First-principles data

Y2NS (space group R3m) was studied in r2SCAN, where its VLT (10 nm film) equals 49 %, its width of the hyperbolic region equals 0.22 eV and its average interband ε₂ between 800 and 2500 nm equals 2.3. Tl5Mg3Br12 (space group P-62m) was studied in r²SCAN+rVV10, where its VLT (10 nm film) equals 95 %, its width of the hyperbolic region equals 0.00 eV and its average interband ε₂ between 800 and 2500 nm equals 1.7. Within r²SCAN+rVV10, CsH2Te (space group Cmcm) is found to have a VLT (10 nm film) of 82 %, a width of the hyperbolic region of 1.38 eV and an average interband ε₂ between 800 and 2500 nm of 0.00. Y4MgS5 (space group I4/m) was studied in r2SCAN, where its VLT (10 nm film) equals 72 %, its width of the hyperbolic region equals 0.00 eV and its average interband ε₂ between 800 and 2500 nm equals 23. Within r2SCAN, PdSi2P3 (space group Imm2) is found to have a VLT (10 nm film) of 33 %, a width of the hyperbolic region of 0.43 eV and an average interband ε₂ between 800 and 2500 nm of 6.2. LiSnS2 (space group R-3m) was studied in r2SCAN, where its VLT (10 nm film) equals 72 %, its width of the hyperbolic region equals 0.04 eV and its average interband ε₂ between 800 and 2500 nm equals 0.00. Within r2SCAN, Sc8CO4N3 (space group R-3m) is found to have a VLT (10 nm film) of 90 %, a width of the hyperbolic region of 0.00 eV and an average interband ε₂ between 800 and 2500 nm of 0.81. CaZr4N5 (space group Immm) was studied in r2SCAN, where its VLT (10 nm film) equals 81 %, its width of the hyperbolic region equals 0.00 eV and its average interband ε₂ between 800 and 2500 nm equals 17.